DFT results

1. CuAlSnSe4 (I-4), hole-type charge carriers: r2SCAN+SOC (remark: The undoped crystal's own electrons and holes change the coefficient by 10 μV/K or more up to 10¹⁸ per cm³ at 900 K, and the second set's often at heavier doping and lower temperature too. Those values hang on the gap, and on giving electrons and holes the same relaxation time. r2SCAN usually makes a gap too narrow. HSE06 gives these bands a gap of 1.52 eV) maximum power factor per unit relaxation time (PF/τ) at room temperature 16 ×10¹⁰ W/(m K² s), maximum power factor per unit relaxation time (PF/τ) at 600 K 42 ×10¹⁰ W/(m K² s), maximum power factor per unit relaxation time (PF/τ) at 900 K 56 ×10¹⁰ W/(m K² s)
2. CsCl-type CsAu (Pm-3m), electrons: HSE06+SOC maximum power factor per unit relaxation time (PF/τ) at room temperature 7.5 ×10¹⁰ W/(m K² s), maximum power factor per unit relaxation time (PF/τ) at 600 K 21 ×10¹⁰ W/(m K² s), maximum power factor per unit relaxation time (PF/τ) at 900 K 39 ×10¹⁰ W/(m K² s)
3. Sb8Se9S3 (P-1), conduction electrons: DFT-HSE06 maximum power factor per unit relaxation time (PF/τ) at room temperature 10 ×10¹⁰ W/(m K² s), maximum power factor per unit relaxation time (PF/τ) at 600 K 23 ×10¹⁰ W/(m K² s), maximum power factor per unit relaxation time (PF/τ) at 900 K 32 ×10¹⁰ W/(m K² s)
4. InBF4 (indium(I) tetrafluoroborate) (Pnma), hole-type charge carriers: HSE06+SOC (remark: The holes are so heavy that they may hop rather than move in bands, which the calculation assumes) maximum power factor per unit relaxation time (PF/τ) at room temperature 19 ×10¹⁰ W/(m K² s), maximum power factor per unit relaxation time (PF/τ) at 600 K 27 ×10¹⁰ W/(m K² s), maximum power factor per unit relaxation time (PF/τ) at 900 K 31 ×10¹⁰ W/(m K² s)
5. ZrGeTe4 (Cmc21), hole-type charge carriers: r2SCAN+SOC (remark: The undoped crystal's own electrons and holes change the coefficient by 10 μV/K or more up to 10¹⁹ per cm³ at 600 K and up to 10¹⁹ at 900 K, and the second set's often at heavier doping and lower temperature too. Those values, of which some even have their sign reversed, hang on the gap, and on giving electrons and holes the same relaxation time. r2SCAN usually makes a gap too narrow. HSE06 gives these bands a gap of 0.62 eV) max. power factor/τ (Seebeck magnitude ≥ 100 μV/K, T = 300 K) 2.5 ×10¹⁰ W/(m K² s)
6. zinc-blende GaSb (F-43m), electrons: HSE06+SOC max. power factor/τ (Seebeck magnitude ≥ 100 μV/K, T = 600 K) 40 ×10¹⁰ W/(m K² s), max. power factor/τ (Seebeck magnitude ≥ 100 μV/K, T = 900 K) 99 ×10¹⁰ W/(m K² s)
7. ZnTa2O6 (zinc tantalate) (P42/mnm), conduction electrons: HSE06+SOC maximum power factor per unit relaxation time (PF/τ) at room temperature 17 ×10¹⁰ W/(m K² s), maximum power factor per unit relaxation time (PF/τ) at 600 K 38 ×10¹⁰ W/(m K² s), maximum power factor per unit relaxation time (PF/τ) at 900 K 51 ×10¹⁰ W/(m K² s)
8. K3SbS4 (potassium thioantimonate) (Cmc21), hole-type charge carriers: r2SCAN+SOC maximum power factor per unit relaxation time (PF/τ) at room temperature 12 ×10¹⁰ W/(m K² s), maximum power factor per unit relaxation time (PF/τ) at 600 K 19 ×10¹⁰ W/(m K² s), maximum power factor per unit relaxation time (PF/τ) at 900 K 21 ×10¹⁰ W/(m K² s)